DFT results

chalcopyrite copper indium ditelluride; HSEsol; volume of the conventional unit cell: 470.9 Å³; number of atoms in the cell: 16
AuCu₂Ga (P4/mmm); DFT-r2SCAN; cell volume (Z = 1): 55.32 Å³; volume per atom: 13.83 Å³
S₃SnZr (Pnma); r²SCAN+rVV10; unit cell volume (Z = 4): 479.6 Å³; volume per atom: 23.98 Å³
AlAu₅ (Pmmn); MACE-MPA-0 (machine-learned potential); volume of the conventional unit cell: 211.5 Å³; number of formula units Z: 2
spinel CoLiNbO₄; r²SCAN+U; unit cell volume: 315.8 Å³; number of atoms in the cell: 28
Co₃Se₄ (tricobalt tetraselenide) (C2/m); DFT-HSE06; unit cell volume (14 atoms): 246.0 Å³
AsSb₂Sn (Pmm2); DFT-HSE06; cell volume (4 atoms): 111.5 Å³
YNi2P2 (I4/mmm); DFT-r2SCAN; volume of the unit cell: 139.2 Å³; number of atoms in the cell: 10
Zr3Ti2Ag (P4/mmm); SOGGA; cell volume V: 115.8 Å³; number of atoms in the cell: 6
Ba3Sr3Mg2 (Immm); DFT-r2SCAN; unit cell volume: 808.6 Å³; number of formula units Z: 2
AlAs₃Ga₃Sb (Cm); DFT-PBEsol; cell volume V: 389.8 Å³; number of atoms in the cell: 16
BaMoSb₂ (I4/mmm); DFT-PBEsol; unit cell volume (16 atoms): 446.2 Å³
BaGa₂IrPt (I-4m2); DFT-PBEsol; unit-cell volume: 203.7 Å³; number of formula units Z: 2
MoN₂ (molybdenum dinitride) (P-6m2); DFT-HSE06; unit cell volume (Z = 1): 27.79 Å³; volume per atom: 9.264 Å³
SrPbN2 (I-42d); DFT-HSE06; unit cell volume (Z = 4): 292.9 Å³
Li₂HfO₃ (lithium metahafnate) (C2/m); DFT (LDA); volume of the conventional unit cell (Z = 4): 230.8 Å³
Sn4SO7 (R3); DFT-PBEsol; volume of the unit cell (hexagonal axes, Z = 3): 436.2 Å³
Mo₂Ti (I4/mmm); DFT-PBE; unit cell volume: 95.19 Å³; number of atoms in the cell: 6; volume per atom: 15.86 Å³
fcc calcium metal; DFT-PBEsol; cell volume V: 162.3 Å³; number of atoms in the cell: 4
K3NaAu2As2 (Pm); SevenNet-l3i5 (machine-learned potential); volume of the unit cell: 232.8 Å³; number of atoms in the cell: 8
Ti2GeC MAX phase (P63/mmc); DFT-r2SCAN; conventional cell volume: 106.4 Å³; number of atoms in the cell: 8
C₂Mn₆O (P4₂/mnm); MACE-MPA-0 (machine-learned potential); unit cell volume: 253.2 Å³; number of formula units Z: 2; volume per atom: 14.07 Å³
MoO₇V₂ (Pa-3); DFT-r2SCAN; volume of the conventional unit cell: 649.2 Å³; number of atoms in the cell: 40
MoNb₂W (P4mm); DFT-r2SCAN; unit-cell volume: 66.97 Å³; number of formula units Z: 1; volume per atom: 16.74 Å³